cubic tantalum monoxide (TaO) in Pm3̄m, no. 221; r2SCAN, harmonic; r2SCAN ratio of the top to the bottom of the first phonon gap (1 if gapless) 1.26; zero-point energy EZP from r2SCAN phonons 57.2 meV atom⁻¹; r2SCAN phonon entropy Sph(298 K) 46.4 J/(mol K)
hexagonal Hf5 Sn3 Zn1 in P6₃/mcm, no. 193; r²SCAN; hull distance 0.0 meV atom⁻¹; energy of cohesion 5.24 eV/atom; total density of states (TDOS) at EF 0.63 per eV per atom; γ_band 13.41 mJ/(mol K²); theoretical density 11.81 g/cc; SOC-corrected formation energy -0.454 eV/atom
FeIr5 in Cm; PBEsol+DMFT; Sommerfeld constant 41.784 mJ/(mol K²)
tetragonal Al1 Ga1 Se4 Zn1 in I4̄, no. 82; r²SCAN; Cv(50 K) 53.9 J/(mol K); Cv(100 K) 106.4 J/(mol K); Cv(200 K) 149.1 J/(mol K); Cv(298 K) 161.7 J/(mol K); Cv(600 K) 171.5 J/(mol K); Cv(1000 K) 173.6 J/(mol K)
Cr2Pd5Pt5 in C2/m; r²SCAN; hull distance 22 meV atom⁻¹; energy of cohesion 4.85 eV/atom; total density of states (TDOS) at EF 1.23 per eV per atom; γ_band 34.8 mJ/(mol K²); theoretical density 15.04 g/cc; SOC-corrected formation energy -0.191 eV/atom
tetragonal Ag3 Ga1 La4 in P4/mmm, no. 123; r²SCAN; hull distance 18 meV atom⁻¹; energy of cohesion 3.75 eV/atom; total density of states (TDOS) at EF 0.70 per eV per atom; γ_band 13.12 mJ/(mol K²); theoretical density 7.15 g/cc
SmRhSn in P-62m; r²SCAN; vibrational entropy at 50 K 18.0 J/(mol K); vibrational entropy at 100 K 51.6 J/(mol K); vibrational entropy at 200 K 97.5 J/(mol K); vibrational entropy at 298 K 126.3 J/(mol K); vibrational entropy at 600 K 177.9 J/(mol K); vibrational entropy at 1000 K 215.7 J/(mol K)
monoclinic C3 P3 Sc2 Ta4 in C2/c, no. 15; r²SCAN; hull distance 96 meV atom⁻¹; energy of cohesion 7.06 eV/atom; total density of states (TDOS) at EF 0.26 per eV per atom; γ_band 7.3 mJ/(mol K²); theoretical density 9.39 g/cc; SOC-corrected formation energy -0.980 eV/atom
amorphous Ge₀.₂₆As₀.₃₈Se₀.₃₆; r2SCAN+rVV10 (remark: a learned potential made the glass); lattice vibrational entropy at 300 K 4.64 k_B per atom; ZPVE 28.5 meV atom⁻¹
tetragonal Lu1 Mg1 N1 O1 in P4/mmm, no. 123; PBEsol; softest optical mode frequency at q = 0 (negative if unstable) 147.5 1/cm; mean linear thermal expansivity at 300 K 11.75 10⁻⁶/K; α⊥c(300 K) 15.78 10⁻⁶/K; αc at 300 K 3.693 10⁻⁶/K; average Grüneisen parameter at 300 K 2.039; constant-pressure heat capacity at 300 K 83.40 J/(mol K)
orthorhombic Ag1 Cu1 In2 S8 Sn2 in Imm2, no. 44; r²SCAN; Cv(50 K) 95 J/(mol K); Cv(100 K) 197 J/(mol K); Cv(200 K) 291 J/(mol K); Cv(298 K) 321 J/(mol K); Cv(600 K) 342 J/(mol K); Cv(1000 K) 346 J/(mol K)
Y2Pd4AuGe3 in P-4m2; r²SCAN; hull distance 92 meV atom⁻¹; energy of cohesion 4.71 eV/atom; total density of states (TDOS) at EF 0.63 per eV per atom; γ_band 14.9 mJ/(mol K²); theoretical density 9.11 g/cc; SOC-corrected formation energy -0.739 eV/atom
monoclinic Er1 O6 Se1 Y1 in Cc, no. 9; PET-OMat, harmonic, at constant volume, on a structure that the potential relaxed and DFT didn't; MLIP harmonic CV(298 K) 173.7 J/(mol K)
rhombohedral Ca1 Fe1 Li3 N3 in R3̄, no. 148; r²SCAN; hull distance 0.0 meV atom⁻¹; energy of cohesion 3.88 eV/atom; total density of states (TDOS) at EF 0.21 per eV per atom; γ_band 3.92 mJ/(mol K²); theoretical density 3.04 g/cc
rhombohedral barium zirconium borate (BaZr(BO3)2) in R3̄c, no. 167; r²SCAN; vibrational entropy at 50 K 19 J/(mol K); vibrational entropy at 100 K 58 J/(mol K); vibrational entropy at 200 K 131 J/(mol K); vibrational entropy at 298 K 190 J/(mol K); vibrational entropy at 600 K 322 J/(mol K); vibrational entropy at 1000 K 437 J/(mol K)
tetragonal Ag1 Co4 Ti5 in P4/mmm, no. 123; r²SCAN; hull distance 45 meV atom⁻¹; energy of cohesion 4.81 eV/atom; total density of states (TDOS) at EF 0.60 per eV per atom; γ_band 14.1 mJ/(mol K²); theoretical density 6.86 g/cc
rhombohedral Ba1 F1 N1 Sr1 in R3m, no. 160; r²SCAN; vibrational entropy at 50 K 14.8 J/(mol K); vibrational entropy at 100 K 47.2 J/(mol K); vibrational entropy at 200 K 99.2 J/(mol K); vibrational entropy at 298 K 134.8 J/(mol K); vibrational entropy at 600 K 201.6 J/(mol K); vibrational entropy at 1000 K 252.0 J/(mol K)
monoclinic Cu1 Ni1 Se4 in P2₁/c, no. 14; r²SCAN; hull distance 0.0 meV atom⁻¹; energy of cohesion 3.34 eV/atom; total density of states (TDOS) at EF 0.34 per eV per atom; γ_band 4.80 mJ/(mol K²); theoretical density 6.51 g/cc
triclinic zinc pyrovanadate (Zn2V2O7) in P1̄, no. 2; a learned potential, harmonic, at constant volume, without any electrons' part, on a structure that the potential relaxed and DFT didn't; MLIP harmonic CV(298 K) 204 J/(mol K)
tetragonal Ni2 Pd3 in I4/mmm, no. 139, double counting: fixed, bands: r2scan, kelvin: 600; r2SCAN+DMFT at 600 K with a fixed double counting; magnetic-ion contribution to the states at the poorer edge of the DMFT gap (0 if there is no gap or a wide band sets it) 0.00 %; electronic heat capacity coefficient by DMFT 57.5 mJ/(mol K²)
Mg2In4Bi3 in P-1; r2SCAN+rVV10; hull distance 102 meV atom⁻¹; energy of cohesion 2.46 eV/atom; total density of states (TDOS) at EF 0.39 per eV per atom; γ_band 8.37 mJ/(mol K²); theoretical density 7.54 g/cc; SOC-corrected formation energy -0.025 eV/atom
trigonal C2 Gd3 Te2 Y1 in P3m1, no. 156; r²SCAN; hull distance 18 meV atom⁻¹; energy of cohesion 5.51 eV/atom; total density of states (TDOS) at EF 0.11 per eV per atom; γ_band 2.08 mJ/(mol K²); theoretical density 7.57 g/cc; SOC-corrected formation energy -1.018 eV/atom
orthorhombic Rh1 Y1 Zr1 in Pnma, no. 62; r²SCAN; hull distance 0.0 meV atom⁻¹; energy of cohesion 5.75 eV/atom; total density of states (TDOS) at EF 0.89 per eV per atom; γ_band 6.27 mJ/(mol K²); theoretical density 7.00 g/cc
tetragonal Al2 Au2 Sr1 in I4/mmm, no. 139; r²SCAN; hull distance 0.0 meV atom⁻¹; energy of cohesion 3.87 eV/atom; total density of states (TDOS) at EF 0.49 per eV per atom; γ_band 5.70 mJ/(mol K²); theoretical density 8.29 g/cc; SOC-corrected formation energy -0.731 eV/atom